First-principles data

K on InGaAs2(001); r²SCAN; interfacial energy γ: -0.42 J/m^2
Na2U2O7 (No. 12); r2SCAN+rVV10; modulus of rigidity: 41 GPa; Young's modulus E: 104 GPa